DFT results

niobium diphosphide (#12) by r²SCAN -> formation energy -0.77 eV per atom
Fm-3m CeO2(110) on P-4m2 AlInP2(100) [zincblende (110)] by r2SCAN+rVV10 -> work of separation 2.04 J/m², shortest distance across 1.77 Å, interface dipole -2.18 eV
CuZn2Au3Si2Te8 (#81) by HSE06 -> formation energy -0.23 eV per atom
CaPtNpO6 (#163) by r2SCAN shifted to the HSE06 gap -> refractive index at 589 nm (across c) 2.48, refractive index at 589 nm (along c) 2.14
cubic silver(I) phosphate, +1.6% strain applied along the [001] axis by HSE06 -> calculated smallest direct gap 1.887 eV, median energy of the optical transitions 10.59 eV, energy relative to the unstrained cell 0.490 meV/atom, uniaxial stress, positive in tension 0.789 GPa
magnesium dodecaboride (#225) by r²SCAN -> bulk modulus 209 GPa
Fm-3m RbF(100) on R-3m RbTmS2(10-11) by r2SCAN+rVV10 -> work of separation 0.249 J/m², shortest distance across 2.61 Å, interface dipole 0.149 eV
Li5H4F (R-3m) by r2SCAN shifted to the HSE06 gap -> refractive index at long wavelengths 1.78, electronic permittivity 3.16, refractive index at 589 nm 1.83, birefringence at long wavelengths 0.031, birefringence at 589 nm 0.038, Abbe number 21
Sr3Ga2P4 (#15), C atom occupying a P lattice site, 8f position, fractional coordinates 0.16, 0.08, 0.58, synthesis conditions most favouring the defect by r2SCAN with HSE06 band edges -> formation energy with Fermi level in mid gap 2.21 eV
Ba2AgAu (Pmc21) by r²SCAN -> mean Bader basin volume (Ba) 32.1 Å³, mean Bader basin volume (Ag) 35.8 Å³, mean Bader basin volume (Au) 38.8 Å³
lithiowodginite (LiTa3O8) by r²SCAN -> vibrational free energy (50 K) 70 meV/atom, vibrational free energy (100 K) 68 meV/atom, vibrational free energy (200 K) 60 meV/atom, vibrational free energy (298 K) 44 meV/atom, vibrational free energy (600 K) -40 meV/atom, vibrational free energy (1000 K) -207 meV/atom
ordered K0.75Na0.25Cl (#65) by optB88-vdW -> calculated smallest direct gap 5.143 eV
CaCo2B2N (I4/mmm) by r²SCAN -> field gradient's asymmetry (B) 0.00, quadrupole coupling size (B) 0.909 MHz, highest NQR line (B) 0.455 MHz, field gradient Vzz (N) 0.86 ×10²¹ V/m², field gradient's asymmetry (N) 0.00, quadrupole coupling size (N) 0.426 MHz
Y2Se2S (#71) by r2SCAN+rVV10 -> rms displacement along one axis at 0 K (Y) 0.040 Å, rms displacement along one axis at 0 K (Se) 0.042 Å, rms displacement along one axis at 0 K (S) 0.057 Å
(11-22) CsCu3Se3 surface (#193) by r2SCAN+rVV10 -> surface energy 0.21 J/m²
Ca3InBi2N (#71) by r2SCAN+rVV10 -> shear modulus 24.3 GPa, Young's modulus 63.0 GPa, Poisson ratio 0.30, density 6.22 g/cm³, hydrostatic bulk modulus 51.6 GPa, universal anisotropy index 2.3
Pt5AlSi (#123) by r²SCAN -> volume 15.1 Å³ per atom
monoclinic barium carbonate by r²SCAN -> vibrational free energy (50 K) 93 meV/atom, vibrational free energy (100 K) 90 meV/atom, vibrational free energy (200 K) 77 meV/atom, vibrational free energy (298 K) 57 meV/atom, vibrational free energy (600 K) -36 meV/atom, vibrational free energy (1000 K) -209 meV/atom
CrCoAs (#62) by r²SCAN -> bulk modulus 129 GPa
CeMgPt (P-62m) by r²SCAN -> plasma frequency 2.81 eV, rms Fermi velocity 2.44 ×10⁵ m/s, resistivity times mean free path 17.6 ×10⁻¹⁶ Ω m², lowest plasma frequency 2.51 eV, highest plasma frequency 3.33 eV, resistivity times mean free path along best axis 12.4 ×10⁻¹⁶ Ω m²
(100) L21 Cu2MnAl surface, outermost layer half a layer of Cu, subsurface MnAl by r²SCAN -> work function 4.42 eV
Ti4NSe5 (C2/m) by r²SCAN -> states at the Fermi level per eV per atom of its element (Ti 3d) 0.87, states at the Fermi level per eV per atom of its element (N 2p) 0.038, states at the Fermi level per eV per atom of its element (Se 4p) 0.23
BaPb2F6 (#71), at a pressure of 5 GPa by HSE06+BSE -> binding energy of the lowest direct exciton 1.018 eV, energy of the lowest bright exciton 5.227 eV, refractive index at 589 nm with excitons 1.898
ScZr5In3 (#193) by r²SCAN -> mean Bader charge (Sc) 1.18 e, mean Bader charge (Zr) 0.73 e, mean Bader charge (In) -1.61 e
TiZrSnC (#186) by PBEsol (remark: without LO-TO splitting) -> highest zone-center phonon frequency 590 cm⁻¹
AsS2 (P21), P on S's site, site 2a at 0.4 0.82 0.25 by r2SCAN+rVV10 with HSE06 band edges (remark: further charges may be stable) -> transition level above valence band (+1/-1) 0.69 eV, transition level below conduction band (+1/-1) 1.36 eV
ScZnAl2 (P4/mmm) by r2SCAN with the coupling to phonons -> Sommerfeld coefficient γ in r2SCAN, with any correction for spin-orbit coupling 3.24 mJ/(mol K²)
Zr3N2 (#166), in the unit cell of Ti3N2 by PBEsol -> lowest optical phonon at the zone centre (negative if imaginary) 163.8 cm⁻¹
Na2CdPaSe4 (P2/m) by r2SCAN+rVV10 -> energy above hull 32 meV/atom, cohesive energy 3.99 eV/atom, density 5.81 g/cm³, formation energy with spin-orbit coupling -1.332 eV/atom
Cu2MgSnTe4 (#82), holes by r2SCAN+SOC (remark: The undoped crystal's own electrons and holes change the coefficient by 10 μV/K or more up to 10¹⁹ per cm³ at 300 K, up to 10²⁰ at 600 K and up to 10²⁰ at 900 K, and the second set's often at heavier doping and lower temperature too. Those values, of which some even have their sign reversed, hang on the gap, and on giving electrons and holes the same relaxation time. r2SCAN usually makes a gap too narrow. HSE06 gives these bands a gap of 0.54 eV) -> highest power factor over relaxation time (with a coefficient of at least 100 microvolt per K, 600 K) 18 ×10¹⁰ W/(m K² s)
Fe6CoNi (#123) by HSE06 -> calculated band gap 0.00 eV
rhombohedral indium monoselenide (0001) covered by copper germanide (100) by r2SCAN+rVV10 (remark: this method failed a lab check: work of separation) -> work of separation 0.41 J/m²